DFT results

formula  space group  system  theory  result  expt.
CdIn2GeN4  I-42m, No. 121  -  r2SCAN  nearest-neighbour bond length d(Ge–N) 1.87 Å; nearest-neighbour bond length d(In–N) 2.16 Å; nearest-neighbour bond length d(Cd–N) 2.28 Å  -
BaAg2SiSe3S  P1, No. 1  -  GW (G0W0@r²SCAN)  calculated smallest direct band-gap energy Eg,dir 1.96 eV; quasiparticle residue at the top of the valence band 0.78; Z_CBM 0.80; calculated band-gap energy (incl. SOC) 1.57 eV; calculated direct gap Eg,dir with spin-orbit coupling included 1.95 eV  -
BiSiTe3  P-31m, No. 162  -  r²SCAN+rVV10  Bi 6s orbital occupancy per atom 2.0; normalized first moment of the occupied Bi 6s projected density of states about the VBM -10.89 eV; Bi 6p orbital occupancy per atom 2.6; Si 3p orbital occupancy per atom 2.6; Te 5s orbital occupancy per atom 1.8; normalized first moment of the occupied Te 5s projected density of states about the VBM -11.02 eV  -
C30H28B2N2O4  P-1, No. 2  -  r²SCAN+rVV10  K/G 2.53; P-wave velocity VP 3.71 km s⁻¹; shear wave velocity 1.89 km s⁻¹; average sound velocity 2.12 km s⁻¹; θD 305 K; minimal lattice thermal conductivity (k_min) 0.98 W/(m·K)  -
Sr2CaAuN  P4/mmm, No. 123  -  r²SCAN+rVV10  N_4d(EF) of Sr in states/(eV·Sr atom) 0.47; N_3d(EF) of Ca in states/(eV·Ca atom) 0.36; N_5d(EF) of Au in states/(eV·Au atom) 0.027; N_2p(EF) of N in states/(eV·N atom) 0.16  -
Sc2HfZrN4  P2/m  -  r2SCAN  ⟨q_Bader⟩(Sc) 1.79 e; ⟨q_Bader⟩(Hf) 2.17 e; ⟨q_Bader⟩(Zr) 2.07 e; ⟨q_Bader⟩(N) -1.95 e  -
norbergite (Mg3SiO4F2)  -  -  HSE06  high-frequency dielectric constant ε∞ 2.42; index of refraction (n) 1.55; birefringence Δn 0.024; optical reflectivity at photon energies below Eg 0.047; optical polarizability 8.05 Å³ per formula unit  refractive index = 1.573 (norbergite, at 589 nm)
ZnSiSbAs  I212121  -  PBEsol  Debye characteristic temperature from elastic data 309.1 K  -
Hg2CdSe3  Imm2, No. 44  -  r²SCAN+rVV10  average volume per atom 28.8 Å³/atom  -
In0.1875Al0.125Ga0.6875As/In0.6875Ga0.3125As0.3125P0.6875, strained to GaAs (001)  -  -  HSE06 + spin-orbit coupling  barrier height for electrons going from In0.1875Al0.125Ga0.6875As to In0.6875Ga0.3125As0.3125P0.6875 -0.114 eV; barrier height for holes going from In0.1875Al0.125Ga0.6875As to In0.6875Ga0.3125As0.3125P0.6875 0.171 eV; calculated energy gap of In0.1875Al0.125Ga0.6875As 1.23 eV; calculated energy gap of In0.6875Ga0.3125As0.3125P0.6875 1.29 eV  -
La2Au3Zn4Sn  P-4m2  -  r2SCAN  Zn 3d orbital occupancy per atom 10; occupied Zn 3d band center relative to the Fermi level -7.47 eV; Sn 5s orbital occupancy per atom 1.6; occupied Sn 5s band center relative to the Fermi level -7.64 eV; Sn 5p orbital occupancy per atom 3.4; occupied Sn 5p band center relative to the Fermi level -3.08 eV  -
ordered WTiSi1.5Ge0.5  Pm, No. 6  -  LDA  electronic DOS in a window of about ±0.2 eV centered on the Fermi energy 0.493 states/eV per atom  -
ordered Ga1.75Al0.25O3  P-1, No. 2  -  r2SCAN  single-crystal elastic constant C44 117 GPa; single-crystal elastic constant C55 105 GPa; single-crystal elastic constant C66 72.6 GPa; single-crystal elastic constant C14 -9.6 GPa; single-crystal elastic constant C15 28.4 GPa; single-crystal elastic constant C16 -25.4 GPa  -
Zr2Ti3Os  R-3m  (12-32) surface  r2SCAN  surface energy per unit area 2.26 J m-2  -
CaLaAl4  F-43m, No. 216  -  r2SCAN  B0 65 GPa  -
KPrS2  R-3m  holes  r²SCAN + spin-orbit coupling  (PF/τ)_max (300 K) 6.8 ×10¹⁰ W/(m K² s); (PF/τ)_max (600 K) 27 ×10¹⁰ W/(m K² s); (PF/τ)_max (900 K) 46 ×10¹⁰ W/(m K² s)  -